Calculated properties

| crystal | space group | theory | largest atomic moment [μB] | magnetisation [T] | lead of parallel spins over the best other order [meV per magnetic atom] |
|---|---|---|---|---|---|
| KCuFeSe2 | P21/c | r2SCAN | 3.22 | 0.00 | -31 |